First-principles data

Task: estimate the r2SCAN result for L12 FePt3 (space group Pm-3m) (+3% uniaxial strain along [110]) (remark: not the ground state).
Answer: magnetic moment per atom 1.18 Bohr magnetons per atom
Measurements on unstrained FePt3 (disordered, Fm-3m) find a saturation moment per atom of 1 μB (disordered by plastic deformation, 24.9 at.% Fe).

Task: estimate the r2SCAN result for Rb4TlLa3O8 (space group R-3m).
Answer: r2SCAN band gap before spin-orbit correction 1.66 eV

Q: What does HSE06 give for rhombohedral CdB2TiO6 (space group R-3, rhombohedral)?
A: The lowest optical phonon frequency at Γ (imaginary shown as negative) is 140.0 1/cm.

Q: What does r2SCAN give for ZnMnCrS4 (space group Imma) (at 600 K)?
A: The median phonon mean free path for heat conduction is 47 nm, the median speed of heat-carrying phonons is 3.3 km s⁻¹ and the median lifetime of heat-carrying phonons is 13 ps.

Task: estimate the PBEsol result for orthorhombic ordered Cd0.6Zn0.4S0.8Te0.2 (space group Imm2, orthorhombic).
Answer: Debye temperature derived from elastic moduli 238.1 K and hole effective mass mh* harmonically averaged over directions 0.507 m0

Task: estimate the HSE06 result for orthorhombic SrNiPaS3 (space group Cmcm, orthorhombic).
Answer: computed bandgap energy 0.65 eV

Q: What does PET-OMAD-S (machine-learned potential) give for tetragonal IrRh2Al3 (space group P4/mmm, tetragonal)?
A: The elastic constant C44 is 118.5 GPa, the Voigt-Reuss-Hill Poisson ratio ν_VRH is 0.280, the polycrystalline longitudinal elastic wave velocity vl is 5.828 km s⁻¹, the polycrystalline transverse sound velocity is 3.224 km s⁻¹ and the Debye temperature derived from elastic moduli is 452.7 K.

Q: What does PET-OMAD-S (machine-learned potential) give for ScZrW4 (space group F-43m)?
A: The bulk modulus B is 199 GPa.

Task: estimate the r2SCAN+U result for SrYFe2O6 (space group Pmn21).
Answer: magnetic moment per atom 0.00 Bohr magnetons per atom

Task: estimate the r2SCAN with spin–orbit coupling result for CB electrons in monoclinic Ga2Ti2O7 (space group P2_1/c, monoclinic).
Answer: Seebeck coefficient at 600 K and a carrier concentration of 1e+18 cm⁻³ -788 uV/K, Seebeck coefficient at 600 K and a carrier concentration of 1e+19 cm⁻³ -590 uV/K, Seebeck coefficient at 600 K and a carrier concentration of 1e+20 cm⁻³ -392 uV/K and Seebeck coefficient at 600 K and a carrier concentration of 1e+21 cm⁻³ -193 uV/K

Task: estimate the r2SCAN+rVV10 result for triclinic C26H20N2O8 (space group P-1, triclinic).
Answer: mh* (∥ a) 1.2 m0

Task: estimate the r2SCAN+rVV10 result for trigonal ordered TiSSe0.5Te0.5 (space group P3m1, trigonal).
Answer: mass per unit volume 4.587 g/cm³, nearest-neighbor distance averaged over all atoms 2.496 Å, a-axis lattice constant 3.529 Å, lattice parameter c 12.30 Å and average distance from the Ti site to its 6 nearest neighbors 2.542 Å